Simulation summary

Q: What does r2SCAN give for Ru4ThY3 (space group R-3m)?
A: The absorption cross section per unit volume of a small sphere in water from 400 to 700 nm is 15 μm²/μm³ and the absorption cross section per unit volume of a small sphere in water from 700 to 1350 nm is 6.1 μm²/μm³.

Task: estimate the r2SCAN result for LaO6SbTi (space group P312).
Answer: electric field gradient Vzz at O 5.99 ×10²¹ V/m², EFG asymmetry (O) 0.37, magnitude of the O quadrupole coupling constant 3.71 MHz and highest nuclear quadrupole resonance frequency of oxygen 1.08 MHz

Task: estimate the r2SCAN+rVV10 result for the Mössbauer signal from 99Ru nuclei in BrCl6Ru (space group C2/c).
Answer: Ru Mössbauer shift δ (w.r.t. Ru metal) -0.22 mm/s, quadrupolar coupling constant at the Ru nucleus 0.80 mm/s, electric field gradient Vzz at Ru 10.3 ×10²¹ V/m² and EFG asymmetry (Ru) 0.28

Task: estimate the HSE06 result for BaY2Si2S8 (space group Cc).
Answer: calculated Eg 3.84 eV

Q: What does r2SCAN + spin-orbit coupling give for hole carriers in Ca3V2O8 (calcium orthovanadate) (space group R-3m)?
A: The thermoelectric power at 600 K and a carrier density of 1e+18 cm⁻³ is 789 μV K⁻¹, the thermoelectric power at 600 K and a carrier density of 1e+19 cm⁻³ is 590 μV K⁻¹, the thermoelectric power at 600 K and a carrier density of 1e+20 cm⁻³ is 394 μV K⁻¹ and the thermoelectric power at 600 K and a carrier density of 1e+21 cm⁻³ is 209 μV K⁻¹.

Task: estimate the r2SCAN+rVV10 result for NbSe4Te2W2 (space group P3m1).
Answer: ρ 8.19 g/cc

Task: estimate the r2SCAN result for MnPt6Ag (space group P4/mmm).
Answer: magnitude of the Mn spin magnetic moment with spin-orbit coupling 4.03 μ_B

Q: What does PET-OMAD-S (machine-learned potential) give for Hg3Se3Te4Zn4 (space group R3m)?
A: The wavenumber of the lowest-lying optical phonon at the Brillouin zone centre (negative if imaginary) is 14.22 cm^-1.

Task: estimate the r2SCAN result for CuGe4S2Se3 (space group R3m) (remark: doubtful: it relaxed to a cell whose proportions differ from the given one's by over 8%).
Answer: wavenumber of the lowest-lying optical phonon at the Brillouin zone centre (negative if imaginary) 21.84 cm^-1

Q: What does r2SCAN give for BaO3Ta (space group Pm-3m)?
A: The ΔHf is -3.14 eV/atom.

Q: What does PET-OMat-S (machine-learned potential) give for ordered In0.5Ga0.5Se (space group P4/mmm) (remark: without LO-TO splitting)?
A: The highest Γ-point phonon frequency is 128 cm^-1.

Task: estimate the r2SCAN result for BaFO2Sb (space group Cmcm).
Answer: energy above hull (E_hull) 86 meV per atom, cohesive energy 4.79 eV/atom, ρ 5.52 g/cc and ΔHf (incl. SOC) -2.552 eV/atom

Task: estimate the r2SCAN result for N8Na4PaU3 (space group R-3m).
Answer: cell volume per atom 15.2 Å3/atom

Q: What does PET-OMat-S (machine-learned potential) give for Mo2Si3C5 (space group R3m)?
A: The wavenumber of the lowest-lying optical phonon at the Brillouin zone centre (negative if imaginary) is 61.13 cm^-1.

Task: estimate the the study of adsorption in BEEF-vdW (on RPBE's structures) result for the Cu4Ta (231) surface (space group I4/m) (slab: large).
Answer: Bayesian error estimate σ for the adsorption energy of chlorine (BEEF-vdW) 0.14 eV, Bayesian error estimate for the OH adsorption energy (BEEF-vdW) 0.16 eV and σ_BEEF-vdW(ΔE_ads(Cl) − ΔE_ads(OH)) 0.08 eV

Q: What does rev-vdW-DF2 give for In2S2Te (space group R3m)?
A: The average DOS within approximately ±0.2 eV of the Fermi level is 0.281 states/eV per atom, the G_VRH is 12.01 GPa, the E_Hill is 32.26 GPa, the single-crystal elastic constant C11 is 65.82 GPa, the single-crystal elastic constant C12 is 39.93 GPa and the single-crystal elastic constant C13 is 20.04 GPa.

Q: What does HSE06 give for Ga3La4Ni (space group Pmm2)?
A: The average DOS within approximately ±0.2 eV of the Fermi level is 0.685 states/eV per atom.

Task: estimate the r2SCAN result for CaZn6Al (space group P4/mmm).
Answer: interband imaginary permittivity ε″ at 0.5 eV 89, interband imaginary permittivity ε″ at 0.75 eV 55, interband imaginary permittivity ε″ at 1 eV 38, interband imaginary permittivity ε″ at 1.25 eV 29, interband imaginary permittivity ε″ at 1.5 eV 23 and interband imaginary permittivity ε″ at 2 eV 16

Task: estimate the r2SCAN result for SiTa3 (space group I-4).
Answer: cell volume per atom 16.8 Å3/atom

Task: estimate the r2SCAN result for AgGa5In (space group P4/mmm) (-1.2% biaxial strain in the (110) plane).
Answer: unit cell dimension a 4.099 Å, c lattice constant 8.208 Å, ρ 6.883 g/cc, average nearest-neighbor distance ⟨dNN⟩ 2.863 Å, shortest Ag nearest-neighbour distance 2.852 Å and longest Ag–X distance (X = first-shell neighbor) 2.944 Å

Task: estimate the r2SCAN result for the (0001) surface of NiCr3(SO4)6 (space group R3) (ending in Cr over 3 O and, on the other side, ending in Ni over 3 O).
Answer: average surface energy 0.95 J m-2 and average of the principal surface stresses (mean of both faces, tension positive) -0.4 N/m

Task: estimate the HSE06 with r2SCAN's spin-orbit shift result for the BN/MoTe2 vdW heterojunction.
Answer: calculated band gap of MoTe2 1.37 eV and calculated band gap of BN 5.65 eV

Task: estimate the r2SCAN result for Ca6MgZn5 (space group Cmmm).
Answer: B0 34 GPa

Task: estimate the HSE06 result for a vacancy on the Ru sublattice (VRu) in AsRuTa (space group F-43m).
Answer: ε(+2/+1) − Ev 1.08 eV, Ec − ε(+2/+1) 0.25 eV, ε(+1/0) − Ev 1.10 eV, Ec − ε(+1/0) 0.23 eV, ε(0/−1) − Ev 1.19 eV and Ec − ε(0/−1) 0.14 eV

Q: What does r2SCAN give for CoH6K2Li (space group P-3m1)?
A: The number of electrons in occupied 3p states per K atom is 6.0, the K 3p-band center vs. VBM (occupied states) is -13.33 eV, the number of electrons in occupied 3d states per Co atom is 8.0, the Co 3d-band center vs. VBM (occupied states) is -0.64 eV, the number of electrons in occupied 1s states per H atom is 1.4 and the H 1s-band center vs. VBM (occupied states) is -2.49 eV.

Task: estimate the r2SCAN shifted to the HSE06 gap result for LiB6C (space group Amm2).
Answer: refractive index at 589 nm for light polarized along a 2.97, refractive index n along [010] at λ = 589 nm 2.55 and refractive index nc at 589 nm 2.65

Task: estimate the WC result for Gd2InOSc (space group P4/mmm) (remark: not the ground state).
Answer: average DOS within approximately ±0.2 eV of the Fermi level 0.887 states/eV per atom, degree of spin polarisation around EF -27.84 % and maximum local spin moment 6.974 μ_B

Task: estimate the r2SCAN+rVV10 result for CaSb2Sn (space group I4/mcm).
Answer: density of states at the Fermi level 0.21 per eV per atom

Task: estimate the r2SCAN+rVV10 result for a Ga2AsP(001) [zincblende (100)]/Sr4As2O(001) junction.
Answer: shortest distance across the interface 2.45 Å

Task: estimate the r2SCAN result for Ca2Cu2Ni15 (space group R-3m).
Answer: mean Bader charge on calcium atoms 1.37 e, mean Bader charge on nickel atoms -0.19 e and mean Bader charge on copper atoms 0.05 e

Task: estimate the PBEsol result for Rh2PtInB (space group P4/mmm) (remark: doubtful: the average over energy may be far from the value at the Fermi level itself, and can even change the other way).
Answer: average DOS within approximately ±0.2 eV of the Fermi level 0.184 states/eV per atom

Task: estimate the r2SCAN result for HfPdGe (space group F-43m).
Answer: cell volume per atom 18.9 Å3/atom